We ran SCAN+rVV10 on CsTlTcFCl<sub>5</sub> [Imm2] and found that its density of states within about 0.4 eV of the Fermi level is 0.880 states/eV per atom. We ran rev-vdW-DF2 on a neutral vacant F site in cubic perovskite KCuF<sub>3</sub> (simulation box of 40 atoms) and found that its density of states within about 0.4 eV of the Fermi level is 0.326 states/eV per atom. When Tl<sub>2</sub>O<sub>2</sub>FI [Pmm2] is calculated with rVV10, the density of states within about 0.4 eV of the Fermi level is 0.177 states/eV per atom and the highest zone-centre vibration of the computed cell is 512.2 cm⁻¹. We ran r2SCAN+rVV10 on Y2Cu4AlGe3 [C222] and found that its density of states within about 0.4 eV of the Fermi level is 0.296 states/eV per atom. We ran vdW-DF on Ti<sub>2</sub>V<sub>2</sub>CN<sub>3</sub> [R-3m] and found that its density of states within about 0.4 eV of the Fermi level is 0.605 states/eV per atom. When ZrPtSe2Te2 [P-3m1] is calculated with r2SCAN-L, the density of states within about 0.4 eV of the Fermi level is 0.312 states/eV per atom. When Nb<sub>2</sub>IrPtSi<sub>2</sub> [Pmc2<sub>1</sub>] (1/1 SL) is calculated with r2SCAN+rVV10+SOC, the density of states within about 0.4 eV of the Fermi level is 0.444 states/eV per atom. When BeCuAgGeTe4 [I-4] is calculated with DFT-r2SCAN, the density of states within about 0.4 eV of the Fermi level is 0.231 states/eV per atom, the highest zone-centre vibration of the computed cell is 435.9 cm⁻¹ and the energy of mixing from BeCu2GeTe4 and BeAg2GeTe4 in the I-42m structure is 7.055 meV/atom. When Pt<sub>6</sub>SnPb<sub>5</sub> [R32] (biaxially strained by -0.75% in the (0001) plane) is calculated with rev-vdW-DF2, the density of states within about 0.4 eV of the Fermi level is 0.476 states/eV per atom, the energy relative to the unstrained cell is 1.212 meV/atom and the mean in-plane stress, positive in tension is -1.234 GPa. We ran DFT-PBEsol on Pd substituting for Pt in PtAu3 [P-6m2] (1 in 9) (remark: doubtful) and found that its density of states within about 0.4 eV of the Fermi level is 0.412 states/eV per atom. When Nb3AlC2 [P63/mmc] is calculated with HISS, the density of states within about 0.4 eV of the Fermi level is 0.163 states/eV per atom. We ran OFR2 on Pt<sub>4</sub>PdAu [P2/m] and found that its density of states within about 0.4 eV of the Fermi level is 1.333 states/eV per atom and its energy of mixing from Pt2Pd and Pt2Au in the I4/mmm structure is -6.545 meV/atom. We ran BLYP on Zn incorporated on the Mg sublattice in Mg<sub>2</sub>NiCu<sub>3</sub> [R-3m] (substituted fraction x = 1/8) and found that its density of states within about 0.4 eV of the Fermi level is 0.377 states/eV per atom. We ran DFT-r2SCAN on Nb<sub>3</sub>S [Pm-3n] and found that its density of states within about 0.4 eV of the Fermi level is 0.511 states/eV per atom. We ran DFT-HSE06 on Pd<sub>2</sub>InF<sub>8</sub> [C2/m] and found that its density of states within about 0.4 eV of the Fermi level is 0.126 states/eV per atom. When Ir<sub>4</sub>Ga<sub>3</sub>Al [P4/mmm] is calculated with DFT-PBEsol, the density of states within about 0.4 eV of the Fermi level is 0.310 states/eV per atom. We ran DFT-HSE06 on a neutral vacant Ag site (site 6 of 7) in Pt<sub>5</sub>Ag<sub>7</sub> [Pm] (simulation box of 36 atoms) and found that its density of states within about 0.4 eV of the Fermi level is 0.343 states/eV per atom. When Ca incorporated on the Mg sublattice in Mg<sub>3</sub>Ir<sub>2</sub>CuIn<sub>3</sub> [P-62m] (substituted fraction x = 1/9) is calculated with HSE03, the density of states within about 0.4 eV of the Fermi level is 0.365 states/eV per atom. When Sb incorporated on the Se sublattice (site 2 of 6) in HfZr<sub>3</sub>Se<sub>6</sub>Te<sub>2</sub> [P3m1] (substituted fraction x = 1/24) is calculated with optB86b-vdW, the density of states within about 0.4 eV of the Fermi level is 0.235 states/eV per atom. We ran vdW-DF2 on the neutral Sb self-interstitial in Y<sub>5</sub>ScSb<sub>6</sub> [C2/m] (simulation box of 36 atoms) and found that its density of states within about 0.4 eV of the Fermi level is 0.236 states/eV per atom. We ran DFT-HSE06 on Ca<sub>3</sub>La<sub>2</sub> [C2/m] and found that its density of states within about 0.4 eV of the Fermi level is 1.017 states/eV per atom. We ran DFT-r2SCAN on TiTe [Cmcm] and found that its density of states within about 0.4 eV of the Fermi level is 0.686 states/eV per atom. When Ge incorporated on the Si sublattice (6-fold site) in Sc<sub>3</sub>Si<sub>5</sub> [P31m] (substituted fraction x = 1/15) is calculated with HSEsol, the density of states within about 0.4 eV of the Fermi level is 0.297 states/eV per atom. When SrCaNi<sub>8</sub>Sn<sub>4</sub> [I422] is calculated with PBEsol+SOC, the density of states within about 0.4 eV of the Fermi level is 0.748 states/eV per atom. We ran r2SCAN+rVV10 on a neutral Cu-on-Al antisite in ZrCuAl [P31m] (27-atom cell) and found that its density of states within about 0.4 eV of the Fermi level is 0.504 states/eV per atom. When Ru incorporated on the Al sublattice (next to 8 Al and 3 Mn) in γ2-Mn<sub>5</sub>Al<sub>8</sub> [R3m] (substituted fraction x = 1/16) is calculated with DFT-r2SCAN, the density of states within about 0.4 eV of the Fermi level is 0.447 states/eV per atom, the spin polarisation near the Fermi level is -31.92 %, the net spin moment of the cell is 30.57 μB and the largest spin moment on one atom is 3.518 μB. When YNi2Sb [P63/mmc] is calculated with AM05, the density of states within about 0.4 eV of the Fermi level is 0.653 states/eV per atom. When Cd incorporated on the Mg sublattice (next to 1 Mg, 9 Ni, 3 Rh and 3 Y) in Mg<sub>3</sub>YRhNi<sub>7</sub> [Cm] (substituted fraction x = 1/9) is calculated with r2SCAN+SOC, the density of states within about 0.4 eV of the Fermi level is 0.909 states/eV per atom. When BaFeAl<sub>3</sub> [Pm-3m] is calculated with r2SCAN+rVV10, the density of states within about 0.4 eV of the Fermi level is 0.363 states/eV per atom. When MgY<sub>3</sub>Si<sub>2</sub> [P4/mmm] is calculated with DFT (LDA), the density of states within about 0.4 eV of the Fermi level is 0.907 states/eV per atom. When IrAu<sub>8</sub> [I4/mmm] is calculated with AM05, the density of states within about 0.4 eV of the Fermi level is 0.576 states/eV per atom. We ran r2SCAN+D3(BJ) on ZrPt<sub>2</sub>Se<sub>4</sub>Te<sub>2</sub> [P3m1] and found that its density of states within about 0.4 eV of the Fermi level is 0.216 states/eV per atom.